DFT results

Crystal; Space group; System; Functional; Result
Ir5Pt; Cmmm; +2% biaxial strain in the (001) plane, other dimensions held; HSE12s; calculated energy band gap 0.00 eV
film of P6_3/mmc AuSn(0001) on P-3m1 BaMg2P2(0001), fit 2; -; -; r2SCAN+rVV10; "shortest nearest-neighbor distance across the interface 2.39 Å; dipole-induced potential shift at the interface 1.66 eV"
Mg2NF; No. 141; -; DFT (r2SCAN); "number of electrons in occupied 2p states per N atom 5.1; occupied N 2p band center relative to the valence band maximum -1.32 eV; number of electrons in occupied 2p states per F atom 5.8; occupied F 2p band center relative to the valence band maximum -6.52 eV"
titanium aluminum carbide (Ti4AlC3); No. 194; (10-10) surface plane; DFT (r2SCAN); specific surface energy 2.15 J m-2
La3UO6Cl3; P63/m; at 600 K; DFT (r2SCAN); "median phonon mean free path for heat conduction 6.4 nm; median v_g of heat-carrying phonons 2.2 km/s; median lifetime of heat-carrying phonons 2.8 ps"
sodium cobalt chloride (Na2CoCl6); No. 14; -; r2SCAN+U; "electric field gradient V_zz at Na -0.33 ×10²¹ V/m²; EFG asymmetry parameter η at the Na site 0.88; Na quadrupolar coupling constant C_Q (absolute value) 0.830 MHz; highest ν_NQR(Na) 0.466 MHz; electric field gradient V_zz at Co 12.4 ×10²¹ V/m²; EFG asymmetry parameter η at the Co site 0.46"
palladium vanadium telluride (PdVTe6); No. 2; -; r2SCAN+rVV10; "mean atoms-in-molecules (AIM) charge on Pd -0.12 e; mean atoms-in-molecules (AIM) charge on V 1.07 e; mean atoms-in-molecules (AIM) charge on Te -0.16 e"
strontium tin selenide (Sr2SnSe3); No. 164; -; r2SCAN+rVV10 shifted to the HSE06 gap; "refractive index at 589 nm (E ⊥ c) 3.00; real part of the refractive index for E ∥ c at 589 nm 2.96"
barium nickel germanide (BaNi2Ge2); No. 139; (102) surface plane, no spin; DFT (r2SCAN); specific surface energy 0.87 J m-2
magnesium manganese titanium oxide (MgMnTiO4); No. 74; -; DFT (r2SCAN); enthalpy of formation -2.80 eV atom⁻¹
La-Ag-Al compound LaAg2Al2; No. 139; +2% uniaxial strain along [110]; hybrid DFT (HSE06); "mean density of states in a window of roughly ±0.2 eV centred on E_F 0.439 states/eV per atom; total energy per atom referenced to zero strain 2.111 meV atom⁻¹; uniaxial stress (+ tensile, − compressive) 1.508 GPa"
wurtzite-stannite SnHgAg2Se4; -; -; HSE06+SOC; "intrinsic electron or hole concentration at room temperature 6.9e+14 cm^-3; intrinsic electron or hole concentration at 600 K 1.4e+17 cm^-3; intrinsic electron or hole concentration at 900 K 1.2e+18 cm^-3"